First-principles data

NbFeNiRu (Pmmm); r2SCAN meta-GGA; distance between the nearest iron and nickel atoms 2.61 Å; distance between the nearest niobium and ruthenium atoms 2.61 Å
orthorhombic BaZnAs2 (Cmcm); r²SCAN+rVV10; enthalpy of formation -0.81 eV/atom
tetragonal LaCuAl6 (P4/mmm); PET-MAD-S 1.6 (machine-learned potential); volume per atom 19.1 Å³ per atom
tetragonal CaPdZnGe2 (I-4m2); r2SCAN meta-GGA; reflectance at 450 nm 46 %; reflectance at 550 nm 41 %; reflectance at 633 nm 44 %; reflectance at 650 nm 43 %
triclinic BaC2O4 (P-1); r2SCAN meta-GGA; dE_g/dP -91.9 meV/GPa; calculated dE_g/d ln V 2.94 eV; bulk modulus of elasticity 32.0 GPa
ML Sb2Te3/1T-TaSe2; r²SCAN+rVV10 with HSE06 band edges (remark: this method failed a lab check: a barrier's change between two contacts, against spectra); ΦBn 0.417 eV; ΦBp 0.317 eV
AgAsOF4 (P21/c); r2SCAN meta-GGA; enthalpy of formation -1.82 eV/atom
monoclinic K2Tl3NpS6 (C2/m); r²SCAN+rVV10; density-of-states mass of conduction electrons 31 m_e; Nc at room temperature 4.2e+21 cm^-3; CB1–CB2 separation 0.26 eV; hole effective mass 1.6 m_e; valence band DOS mass 2.6 m_e; effective density of states at the valence band edge at room temperature 1e+20 cm^-3
SrZr0.5Sn0.5O3/YSc0.5In0.5O3 on SrZr0.5Sn0.5O3(001); a dielectric-dependent hybrid+SOC (remark: this method failed a lab check: barrier for electrons); CBO (second layer relative to the first layer) 0.065 eV
triclinic Rh(O2)F4 (P-1); r²SCAN+rVV10; enthalpy of formation -1.17 eV/atom
cubic U3Cu3Sb4 (I-43d); r2SCAN meta-GGA; EFG tensor eigenvalue Vzz for Cu -0.47 ×10²¹ V/m²; ηQ(Cu) 0.37; magnitude of the Cu quadrupole coupling constant 2.52 MHz; Cu NQR frequency ν_NQR (highest line) 1.29 MHz; EFG tensor eigenvalue Vzz for Sb -17.1 ×10²¹ V/m²; ηQ(Sb) 0.21
monoclinic Hf6Ta4Ga5Ge (C2/m), near configuration; r²SCAN+D3(BJ)-ATM+SOC (remark: doubtful: it includes the strain energy of another functional's geometry); pair binding energy (negative = bound) 0.044 eV
monoclinic RbTlCuAuI4 (C2), -1% uniaxial strain parallel to [100]; HSE12s; strain energy 0.169 meV/atom; uniaxial stress σ (positive in tension) -0.134 GPa
tetragonal CaTaWO6 (P42nm), temperature: 600 K; r²SCAN+U; grain-interior phonon thermal conductivity parallel to a at 100 nm grain size 3.1 W/m-K; lattice contribution to the thermal conductivity along b within one grain of size 100 nm 3.1 W/m-K; c-axis lattice thermal conductivity of a single 100 nm grain 2.4 W/m-K
Y1.25Sc0.75O3 (Ia-3), random alloy; r2SCAN meta-GGA; E_mix 28.8 meV/atom; regular-solution coefficient of the mixing energy 0.308 eV per shared site; volumetric mass density 4.66 g/cm3; excess volume over the linear Vegard interpolation between end members 0.1 %
orthorhombic Ti2TaGe2Si4 (C222); DFT (PBEsol) (remark: without LO-TO splitting); highest Γ-point phonon frequency 403 cm^-1